We ran PBE+D3(BJ) on ZrPtSe₄ in P3̄m1 and found that its cell volume V (12 atoms) is 266.0 Å³ and its volume per atom is 22.17 Å³.
When MgZrNb2O8 in P2 is calculated with r²SCAN, the cell volume V (12 atoms) is 139.6 Å³ and the volume per atom is 11.63 Å³.
When Cs₂AuScH₆ in Cm is calculated with PET-OMat-S (machine-learned potential), the volume of the unit cell (20 atoms) is 458.4 Å³ and the volume per atom is 22.92 Å³.
When MgCuSi in P4/nmm is calculated with r²SCAN, the conventional cell volume (Z = 2) is 93.82 Å³ and the volume per atom is 15.64 Å³.
We ran r²SCAN on NbMn in Pm3̄m and found that its unit cell volume is 28.42 Å³, its number of atoms in the cell is 2 and its volume per atom is 14.21 Å³.
We ran MACE-MPA-0 (machine-learned potential) on CoFe₃N₄ in Pc and found that its cell volume V (Z = 2) is 149.6 Å³.
When ferroelectric LiTaO₃ is calculated with PET-OMat-S (machine-learned potential), the volume of the unit cell (hexagonal axes, Z = 6) is 324.8 Å³.
We ran r2SCAN+D4 on In₂Al₃P₂Sb₃ in R3m and found that its cell volume (hexagonal axes) is 827.2 Å³ and its number of formula units Z is 3.
We ran rVV10 on PbGe₄STe₄ in R3m and found that its volume of the unit cell (hexagonal axes) is 871.9 Å³ and its number of formula units Z is 3.
We ran r²SCAN on Li₅N in C2/c and found that its unit-cell volume (Z = 4) is 389.3 Å³ and its volume per atom is 16.22 Å³.
We ran PBEsol on Cu2GeSe3 in Cm and found that its conventional cell volume (24 atoms) is 515.9 Å³.
We ran r²SCAN on Hg₄BeSe₂Te₃ in Imm2 and found that its unit-cell volume (Z = 2) is 603.7 Å³.
We ran PBEsol on BaCaMg₄As₄ in Cmme and found that its unit cell volume is 958.1 Å³ and its number of atoms in the cell is 40.
When TaNbP2 in P-6m2 is calculated with PET-OMAD-S (machine-learned potential), the volume of the unit cell is 61.95 Å³, the number of formula units Z is 1 and the volume per atom is 15.49 Å³.
We ran r²SCAN on PtAu2MoO6 in C2/c and found that its cell volume V (40 atoms) is 596.8 Å³.
We ran HSE06 on Cs₂InCl₅ in P4/mmm and found that its cell volume is 297.9 Å³ and its number of atoms in the cell is 8.